Within r²SCAN, Ta5Co [C2/m] is found to have an elastic constant (C44) of 81.4 GPa, an elastic constant (C55) of 80.1 GPa, an elastic constant (C66) of 81.3 GPa, an elastic constant (C15) of -8.0 GPa, an elastic constant (C25) of 8.9 GPa and an elastic constant (C35) of 7.7 GPa.

Within r²SCAN+rVV10, CdGa4Sb4S [R3m] is found to have an elastic constant (C11) of 105 GPa, an elastic constant (C12) of 34.5 GPa, an elastic constant (C13) of 29.1 GPa, an elastic constant (C33) of 112 GPa, an elastic constant (C44) of 25.8 GPa and an elastic constant (C14) of -8.8 GPa.

Within r²SCAN, CuZnP [R3m] is found to have an elastic constant (C11) of 184 GPa, an elastic constant (C12) of 82.8 GPa, an elastic constant (C13) of 47.2 GPa, an elastic constant (C33) of 119 GPa, an elastic constant (C44) of 13.3 GPa and an elastic constant (C14) of -8.5 GPa.

rhombohedral Hf2Fe3Co [R-3m, #166] was studied in r²SCAN, where its elastic constant (C11) equals 279 GPa, its elastic constant (C12) equals 100 GPa, its elastic constant (C13) equals 96.7 GPa, its elastic constant (C33) equals 313 GPa, its elastic constant (C44) equals 83.4 GPa and its elastic constant (C14) equals 17.5 GPa.

Pb2Cu(BO3)2 [P21/c] was studied in r²SCAN, where its elastic constant (C46) equals 2.9 GPa.

Mg8IrGa2 [C2/m] was studied in r²SCAN, where its elastic constant (C46) equals -5.4 GPa.

La2Co3RhAs4 [P-4m2] was studied in r²SCAN, where its elastic constant (C11) equals 221 GPa, its elastic constant (C12) equals 74.1 GPa, its elastic constant (C13) equals 91.3 GPa, its elastic constant (C33) equals 221 GPa, its elastic constant (C44) equals 81.7 GPa and its elastic constant (C66) equals 48.0 GPa.

Within r²SCAN, orthorhombic MnCo2Ni5 [Fmm2, #42] is found to have an elastic constant (C11) of 370 GPa, an elastic constant (C12) of 98.8 GPa, an elastic constant (C13) of 140 GPa, an elastic constant (C22) of 367 GPa, an elastic constant (C23) of 120 GPa and an elastic constant (C33) of 343 GPa.

orthorhombic La2Mg4FeCu [Amm2, #38] was studied in r²SCAN, where its elastic constant (C44) equals 26.3 GPa, its elastic constant (C55) equals 27.7 GPa and its elastic constant (C66) equals 47.2 GPa.

Within r²SCAN, Ba2LaPtO6 [Fm-3m] is found to have an elastic constant (C11) of 262 GPa, an elastic constant (C12) of 71.2 GPa and an elastic constant (C44) of 30.2 GPa.

Within r²SCAN, V2MoRu [Fm-3m] is found to have an elastic constant (C11) of 498 GPa, an elastic constant (C12) of 140 GPa and an elastic constant (C44) of 95.7 GPa.

Within r²SCAN, cubic Sr3N2 [Ia-3, #206] is found to have an elastic constant (C11) of 89.2 GPa, an elastic constant (C12) of 37.6 GPa and an elastic constant (C44) of 22.4 GPa.

Within r²SCAN, MgCuAu4 [C2/m] is found to have an elastic constant (C11) of 167 GPa, an elastic constant (C12) of 130 GPa, an elastic constant (C13) of 108 GPa, an elastic constant (C22) of 139 GPa, an elastic constant (C23) of 123 GPa and an elastic constant (C33) of 142 GPa.

Within r²SCAN+rVV10, SrAlSb [Pnma] is found to have an elastic constant (C44) of 18.8 GPa, an elastic constant (C55) of 24.6 GPa and an elastic constant (C66) of 36.6 GPa.

Within r²SCAN, BaHfGe2O7 [C2] is found to have an elastic constant (C11) of 246 GPa, an elastic constant (C12) of 64.5 GPa, an elastic constant (C13) of 89.1 GPa, an elastic constant (C22) of 135 GPa, an elastic constant (C23) of 105 GPa and an elastic constant (C33) of 186 GPa.

Within r²SCAN, orthorhombic Sc2Mo4Al3C3 [Cmcm, #63] is found to have an elastic constant (C11) of 280 GPa, an elastic constant (C12) of 82.2 GPa, an elastic constant (C13) of 117 GPa, an elastic constant (C22) of 317 GPa, an elastic constant (C23) of 108 GPa and an elastic constant (C33) of 311 GPa.

CrFeP2 [Pmc21] was studied in r²SCAN, where its elastic constant (C44) equals 146 GPa, its elastic constant (C55) equals 151 GPa and its elastic constant (C66) equals 134 GPa.

triclinic Mg4In5Ga [P-1, #2] was studied in r²SCAN, where its elastic constant (C45) equals 0.3 GPa, its elastic constant (C46) equals -0.8 GPa and its elastic constant (C56) equals -3.2 GPa.

Within r²SCAN, cubic V2WMo [F-43m, #216] is found to have an elastic constant (C11) of 385 GPa, an elastic constant (C12) of 174 GPa and an elastic constant (C44) of 45.2 GPa.

Within r²SCAN, cubic LiInRh4O8 [F-43m, #216] is found to have an elastic constant (C11) of 215 GPa, an elastic constant (C12) of 141 GPa and an elastic constant (C44) of 58.4 GPa.

Within r²SCAN, monoclinic LaMg3Ge2 [C2/m, #12] is found to have an elastic constant (C11) of 82.3 GPa, an elastic constant (C12) of 42.9 GPa, an elastic constant (C13) of 40.1 GPa, an elastic constant (C22) of 114 GPa, an elastic constant (C23) of 32.4 GPa and an elastic constant (C33) of 99.7 GPa.

hexagonal Ti2Pd2GaAl [P-6m2, #187] was studied in r²SCAN, where its elastic constant (C11) equals 281 GPa, its elastic constant (C12) equals 122 GPa, its elastic constant (C13) equals 91.9 GPa, its elastic constant (C33) equals 188 GPa and its elastic constant (C44) equals 35.6 GPa.

Within r²SCAN, monoclinic MnPdTiSe4 [Cm, #8] is found to have an elastic constant (C44) of 23.4 GPa, an elastic constant (C55) of 21.9 GPa, an elastic constant (C66) of 17.0 GPa, an elastic constant (C15) of -0.2 GPa, an elastic constant (C25) of -7.1 GPa and an elastic constant (C35) of 1.3 GPa.

Within r²SCAN+rVV10, orthorhombic La3MgN [Cmmm, #65] is found to have an elastic constant (C44) of 33.2 GPa, an elastic constant (C55) of 31.8 GPa and an elastic constant (C66) of 20.1 GPa.